{"formula": "Cs1 Cu1 P1 S4", "sg": "I4/mcm", "xc": "r2SCAN+rVV10", "unit cell volume (Z = 4) [Å³]": 869.1}
{"formula": "Fe1 Mn2 Si1", "sg": "F4̄3m", "xc": "r2SCAN", "unit cell volume [Å³]": 180.6, "number of atoms in the cell": 16}
{"formula": "Ga1 O6 Sc3", "sg": "R3", "xc": "LDA", "unit cell volume (hexagonal axes, Z = 3) [Å³]": 324.1, "volume per atom [Å³]": 10.80}
{"formula": "Nb1 Si2 Zr1", "sg": "Pbam", "xc": "r2SCAN", "unit cell volume (48 atoms) [Å³]": 829.4}
{"formula": "Ba3 Cl2 O5 Yb2", "sg": "I4/mmm", "xc": "r2SCAN", "unit cell volume (24 atoms) [Å³]": 472.3}
{"formula": "Fe1 Ni2 Te1", "sg": "I4/mmm", "xc": "r2SCAN", "unit cell volume (16 atoms) [Å³]": 268.8}
{"formula": "Al1 Co1", "sg": "P6̄m2", "xc": "MEAM (force field)", "unit cell volume (Z = 1) [Å³]": 26.15, "volume per atom [Å³]": 13.08}
{"formula": "YInCO", "sg": "P63mc", "xc": "PBEsol", "unit cell volume (Z = 2) [Å³]": 123.1, "volume per atom [Å³]": 15.39}
{"formula": "Hf1 S8 W2", "sg": "P3̄m1", "xc": "r2SCAN+D3(BJ)", "unit cell volume (11 atoms) [Å³]": 278.1, "volume per atom [Å³]": 25.28}
{"formula": "Ba1 N4 Ti2 Zn1", "sg": "Pmma", "xc": "r2SCAN", "unit cell volume (16 atoms) [Å³]": 236.0}
{"formula": "As4 K1 Ru4 Sr1", "sg": "P4/mmm", "xc": "r2SCAN", "unit cell volume (10 atoms) [Å³]": 207.5}
{"formula": "I1 Ir1 S1", "sg": "F4̄3m", "xc": "r2SCAN+D3", "unit cell volume [Å³]": 1216, "number of atoms in the cell": 48}
{"formula": "As4 Mo3 Ti2", "sg": "C2/m", "xc": "r2SCAN", "unit cell volume [Å³]": 312.8, "number of formula units Z": 2}
{"formula": "FeB-type LaCu", "xc": "r2SCAN", "unit cell volume (Z = 4) [Å³]": 196.9}
{"formula": "Cd1 Cs2 I6 Sn1", "sg": "P4/m", "xc": "PET-OMat-S (machine-learned potential)", "unit cell volume [Å³]": 462.5, "number of formula units Z": 1, "volume per atom [Å³]": 46.25}
{"formula": "Au1 Er2", "sg": "Pnma", "xc": "r2SCAN", "unit cell volume [Å³]": 301.0, "number of formula units Z": 4}